DFT results

GGA-PBEsol predicts that Ti$_2$InN [R3m, no. 160] (-1.5% biaxial strain in the (11-20) plane) has a volume of 13.8 Å³ per atom.
r2SCAN+rVV10 gives BiAlCl6 [P21/c] (remark: without LO-TO splitting) a highest zone-center phonon frequency of 533 cm⁻¹.
LDA predicts that Cs$_3$KI$_4$ [Cmmm, no. 65] has an elastic Debye temperature of 122.0 K.
r2SCAN+rVV10 gives FeIn2Te3Se [P1] a bulk over shear modulus of 1.95, a longitudinal sound speed of 3.02 km/s, a transverse sound speed of 1.67 km/s, a mean sound speed of 1.86 km/s, a Debye temperature of 175 K and a minimum lattice thermal conductivity of 0.35 W/(m K).
r2SCAN+rVV10 with HSE06 band edges gives $\mathrm{Va_{Sr}}$ in Sr$_4$As$_2$O [I4/mmm, no. 139] (site 4c at 0 0.5 0) (remark: further charges may be stable) a zero phonon line (electron capture at charge -1) of 1.41 eV, a relaxation energy (electron capture at charge -1) of 0.41 eV, a mean phonon energy (electron capture at charge -1) of 22 meV, a lower bound on the Huang Rhys factor (electron capture at charge -1) of 19.1, a classical barrier to nonradiative capture (electron capture at charge -1) of 0.61 eV and an emission peak if radiative (electron capture at charge -1) of 1.00 eV.
BEEF-vdW gives Ca$_2$Ir$_3$Pb [R-3m, no. 166] a density of states within about 0.4 eV of the Fermi level of 0.865 states/eV per atom.
r²SCAN gives Ag$_3$TeS [R-3, no. 148] a mean interband ε2 from 800 to 2500 nm of 17.
r²SCAN gives Zr$_4$RhAg [Cmmm, no. 65] a states at the Fermi level of 0.49 per eV per atom.
LDA gives NbGe$_2$ (niobium digermanide) [I4/mmm, no. 139] (-0.75% biaxial strain in the (001) plane) a calculated band gap of 0.00 eV. As measured, unstrained NbGe2 (CrSi2 type, P6222) has a band gap of 0 eV (metallic, no gap).
r2SCAN+U gives 6H-perovskite Ba$_3$NiRu$_2$O$_9$ (at 600 K) a median free path (heat carriers) of 11 nm, a median speed (heat carriers) of 2.7 km/s and a median lifetime (heat carriers) of 4.0 ps.
HSE predicts that the $\mathrm{C_{O}}$–$\mathrm{Zn_{Ga}}$ complex in β-gallium oxide [C2/m, no. 12] (remark: the host may rearrange around C_O–Zn_Ga(+5); C_O–Zn_Ga(+5) may not be converged) has a metastable transition level above valence band (+5/+4) of 2.22 eV and a metastable transition level below conduction band (+5/+4) of 1.96 eV.
r²SCAN gives ScBeB4 [Pbam] an absorption of a small sphere in water (400 to 700 nm) of 18 μm²/μm³ and an absorption of a small sphere in water (700 to 1350 nm) of 5.7 μm²/μm³.
r²SCAN gives MgZnO2 [R-3m] (at 600 K) a lattice thermal conductivity within one 100 nm grain (a) of 5.2 W/(m K), a lattice thermal conductivity within one 100 nm grain (b) of 5.2 W/(m K) and a lattice thermal conductivity within one 100 nm grain (c) of 3.4 W/(m K).
r²SCAN gives the 121Sb Mössbauer parameters of Sb$_3$O$_4$F [Cc, no. 9] a mean isomer shift against InSb of -3.93 mm/s.
HSE06 + spin-orbit coupling gives free carriers (electrons) in BeGeSb$_2$ [I-42d, no. 122] a Seebeck coefficient at 600 K (doping 1e+18 per cm³) of -234 μV/K, a Seebeck coefficient at 600 K (doping 1e+19 per cm³) of -296 μV/K, a Seebeck coefficient at 600 K (doping 1e+20 per cm³) of -135 μV/K and a Seebeck coefficient at 600 K (doping 1e+21 per cm³) of -70 μV/K.
r²SCAN predicts that MnNiSb$_2$ [P-3m1, no. 164] has a shear modulus of 40.8 GPa, a Young's modulus of 104 GPa, a Poisson ratio of 0.28, a density of 7.69 g/cm³, a hydrostatic bulk modulus of 78.0 GPa and a universal anisotropy index of 0.31.
MACE-MPA-0 (machine-learned potential) gives V$_6$Mo$_3$Al$_2$Zn [Immm, no. 71] a volume of 14.1 Å³ per atom.
r2SCAN+U gives TiNb$_3$O$_6$ [R-3, no. 148] an elastic constant (C15) of -19.3 GPa.
LDA predicts that Zn$_5$SeTe$_4$ [Cm, no. 8] has a hole mass (harmonic mean over directions) of 0.195 m_e.
r2SCAN with HSE06 band edges gives $\mathrm{F_{i}}$ in GaAlF$_6$ [R-3, no. 148] (in the growth that favours it most) a formation energy with Fermi level at valence band top (charge +1) of 1.20 eV, a formation energy with Fermi level at valence band top (charge 0) of 2.65 eV and a formation energy with Fermi level at valence band top (charge -1) of 6.87 eV.
r2SCAN+U+rVV10 shifted to the HSE06 gap gives MnGa$_2$I$_2$Br$_6$ [C2/m, no. 12] an onset of direct absorption at 1 per μm of 3.99 eV, a calculated onset above band gap of 0.34 eV, an onset of direct absorption at 10 per μm of 4.67 eV, a direct absorption at 589 nm of 0.00 per μm and an efficiency of an ideal solar cell 0.5 μm thick by direct absorption of 0.1 %.
r²SCAN predicts that SrAuAl [P-6m2, no. 187] has an interband ε2 (3 eV) of 2.3 and an interband ε2 (5 eV) of 5.2.
EAM (force field) predicts that Zr$_2$PdCu$_3$Al$_2$ [P3m1, no. 156] (remark: without LO-TO splitting) has a highest zone-center phonon frequency of 291 cm⁻¹.
PET-MAD-S 1.6 (machine-learned potential) gives MgAgZn$_2$ [I4/mmm, no. 139] a formation energy of -0.10 eV per atom.